Simulation summary

DFT (r2SCAN) run on Cu2ZnO4 (I41/amd) finished: shear modulus = 39.9 GPa, Young's modulus = 105 GPa, Poisson ratio = 0.32, density = 5.57 g/cm³, hydrostatic bulk modulus = 81.1 GPa, universal anisotropy index = 2.5
r2SCAN+rVV10 run on Au₂BiSb (R3̄m) finished: calculated band gap = 0.00 eV